{"formula": "monoclinic LaSeO₃F", "sg": "P2₁/m", "xc": "SevenNet-l3i5+D3(BJ) (machine-learned potential)", "energy of formation [eV/atom]": -2.43}
{"formula": "monoclinic K₂HfF₄Cl₂", "sg": "C2/m", "xc": "r2SCAN+SOC", "volume [Å³/atom]": 20.4}
{"formula": "FeRh6Al5", "sg": "Cmmm", "xc": "r2SCAN meta-GGA", "computed band gap [eV]": 0.00}
{"formula": "full-Heusler MnIr₂Al", "xc": "HISS", "volume [Å³/atom]": 13.7}
{"formula": "hexagonal lithium potassium sulfate", "xc": "r2SCAN meta-GGA", "vibrational free energy (50 K) [meV/atom]": 84, "vibrational free energy (100 K) [meV/atom]": 82, "vibrational free energy (200 K) [meV/atom]": 70, "vibrational free energy (298 K) [meV/atom]": 51, "vibrational free energy (600 K) [meV/atom]": -38, "vibrational free energy (1000 K) [meV/atom]": -208}
{"formula": "In2Se3", "sg": "P-3m1", "xc": "HSE06 with spin–orbit coupling", "undoped Seebeck coefficient with scattering by density of states (600 K) [μV/K]": -506, "undoped Seebeck coefficient with scattering by density of states (900 K) [μV/K]": -346}
{"formula": "orthorhombic Ti₃Mo₂Zn", "sg": "Cmmm", "xc": "r2SCAN meta-GGA", "permittivity at 633 nm (ε1)": 3.8, "permittivity at 633 nm (ε2)": 26}
{"formula": "tetragonal Rh₃CuIn₂", "sg": "P4/mmm", "xc": "r2SCAN meta-GGA", "bulk modulus [GPa]": 183}
{"formula": "tetragonal CaInTe₂", "sg": "P4/mmm", "xc": "r2SCAN+rVV10", "elastic constant (C11) [GPa]": 74.9, "elastic constant (C12) [GPa]": 35.0, "elastic constant (C13) [GPa]": 26.5, "elastic constant (C33) [GPa]": 74.0, "elastic constant (C44) [GPa]": 13.5, "elastic constant (C66) [GPa]": 36.7}
{"formula": "KSrB12", "sg": "Fm-3m", "xc": "r2SCAN meta-GGA", "states at the Fermi level [per eV per atom]": 0.11}
{"formula": "monoclinic NaInP₂S₇", "sg": "C2", "xc": "r2SCAN meta-GGA", "hole mass (along b) [m_e]": 0.77, "hole mass (at 2° from [101]) [m_e]": 0.89, "hole mass (at 20° from [10−1]) [m_e]": 9.6}
{"formula": "rhombohedral ordered Ga₀.₂Al₀.₈Sb", "sg": "R3m", "xc": "HSE06 hybrid DFT", "computed least direct gap [eV]": 1.33, "computed band gap with spin-orbit coupling [eV]": 1.12, "observed": "Ga0.2Al0.8Sb (alloy, F-43m): band gap 1.49 eV (300 K, cast ingot, p-type 8.6e17 to 2.8e18 cm-3, optical)"}
{"formula": "Ni2Pd6H", "sg": "Fm-3m", "xc": "r2SCAN meta-GGA", "largest atomic moment [μB]": 1.23, "magnetisation [T]": 0.39, "size of the spin polarisation at Fermi level [%]": 58, "lead of parallel spins over the best other order [meV per magnetic atom]": 32}
{"formula": "monoclinic Ba₂PdGe", "sg": "P2₁/m", "xc": "DFT (PBEsol)", "computed band gap [eV]": 0.00}
{"formula": "orthorhombic LaYOs₄", "sg": "Pmma", "case": "2 + 2 superlattice", "xc": "r2SCAN meta-GGA", "volume [Å³/atom]": 18.6}
{"formula": "Sc2NiAs", "sg": "Amm2", "xc": "r2SCAN meta-GGA", "reflectance (450 nm) [%]": 46, "reflectance (550 nm) [%]": 50, "reflectance (633 nm) [%]": 48, "reflectance (650 nm) [%]": 47}
{"formula": "monoclinic BiInTeS₂", "sg": "P2₁/m", "xc": "r2SCAN+rVV10", "elastic constant (C11) [GPa]": 62.4, "elastic constant (C12) [GPa]": 17.5, "elastic constant (C13) [GPa]": 16.5, "elastic constant (C22) [GPa]": 89.5, "elastic constant (C23) [GPa]": 19.1, "elastic constant (C33) [GPa]": 49.1}
{"formula": "MgMnV(PO4)2F2", "sg": "P-1", "xc": "r2SCAN+U", "mean Bader charge (Mg) [e]": 1.78, "mean Bader charge (Mn) [e]": 1.63, "mean Bader charge (V) [e]": 2.35, "mean Bader charge (P) [e]": 3.90, "mean Bader charge (O) [e]": -1.50, "mean Bader charge (F) [e]": -0.79}
{"formula": "Ti2SnC MAX phase", "sg": "P63/mmc", "xc": "r2SCAN meta-GGA", "plasma energy [eV]": 4.6, "root mean square Fermi speed [×10⁶ m/s]": 0.54, "coupling weighted logarithmic mean phonon energy [meV]": 29, "coupling weighted root mean square phonon energy [meV]": 38, "lambda times mean square phonon energy [meV²]": 390, "phonon energy below which half of lambda lies [meV]": 30}
{"formula": "orthorhombic Sr₃Pd₂In₉", "sg": "Immm", "xc": "r2SCAN meta-GGA", "interband ε2 (0.5 eV)": 50, "interband ε2 (0.75 eV)": 56, "interband ε2 (1 eV)": 47, "interband ε2 (1.25 eV)": 37, "interband ε2 (1.5 eV)": 29, "interband ε2 (2 eV)": 20}
{"formula": "Pb2Br3Cl", "sg": "C2/m", "xc": "HSE06 hybrid DFT", "computed least direct gap [eV]": 3.94, "computed band gap with spin-orbit coupling [eV]": 3.24, "computed least direct gap with spin-orbit coupling [eV]": 3.32}
{"formula": "cubic MnZrF₆ (manganese hexafluorozirconate)", "sg": "Fm-3m", "case": "on the lattice of MnTiF6", "xc": "HSE06 hybrid DFT", "lowest optical phonon at the zone centre (negative if imaginary) [cm⁻¹]": -119.7}
{"formula": "monoclinic Y₂Zr₃Rh₂", "sg": "C2/m", "xc": "r2SCAN meta-GGA", "unscreened plasma energy of free electrons [eV]": 2.80, "least unscreened plasma energy over polarisations [eV]": 2.24, "lowest plasmon [eV]": 13.28, "plasmonic quality −ε1/ε2 at 633 nm": 0.13, "sunlight absorbed by an opaque piece [%]": 41, "daylight through a 10 nm film [%]": 25}
{"formula": "α-hexacelsian (barium aluminosilicate)", "xc": "r2SCAN meta-GGA", "electronic permittivity by r2SCAN": 2.49}
{"formula": "hexagonal Mn₆NiBi₂", "sg": "P-62m", "xc": "DFT (PBEsol)", "remark": "doubtful", "net moment [μB/atom]": 0.03}
{"formula": "monoclinic Zn₃TeSe₂", "sg": "Cc", "xc": "r2SCAN+rVV10", "electron density of states mass [m_e]": 0.12, "effective density of conduction states at 300 K [per cm³]": 1.1e+18, "distance to the next conduction band [eV]": 0.80, "hole mass [m_e]": 0.58, "hole density of states mass [m_e]": 0.98, "effective density of valence states at 300 K [per cm³]": 2.4e+19}
{"formula": "monoclinic Nb₂NiSe₂S₄", "sg": "C2/m", "case": "CB electrons", "xc": "HSE06 with spin–orbit coupling", "Seebeck coefficient at 900 K (doping 1e+18 per cm³) [μV/K]": -6, "Seebeck coefficient at 900 K (doping 1e+19 per cm³) [μV/K]": -6, "Seebeck coefficient at 900 K (doping 1e+20 per cm³) [μV/K]": -6, "Seebeck coefficient at 900 K (doping 1e+21 per cm³) [μV/K]": -7}
{"formula": "triclinic Bi₃O₂(PO₄)₂", "sg": "P-1", "xc": "r2SCAN meta-GGA", "energy above hull [meV/atom]": 55, "cohesive energy [eV/atom]": 4.64, "density [g/cm³]": 7.17, "formation energy with spin-orbit coupling [eV/atom]": -1.733}
{"formula": "tetragonal CsKS", "sg": "P4/nmm", "xc": "MVS", "hole mass (harmonic mean over directions) [m_e]": 1.999}
{"formula": "orthorhombic Ca₃MnP₃", "sg": "Imm2", "xc": "r2SCAN meta-GGA", "bulk modulus [GPa]": 58}
{"formula": "monoclinic Ag₃PuF₈", "sg": "C2/m", "xc": "r2SCAN+U", "states at the Fermi level [per eV per atom]": 0.46}
{"formula": "brownmillerite-type Sr₂In₂O₅", "case": "-1% uniaxial strain along [001]", "xc": "DFT (PBEsol)", "lowest optical phonon at the zone centre (negative if imaginary) [cm⁻¹]": 65.76}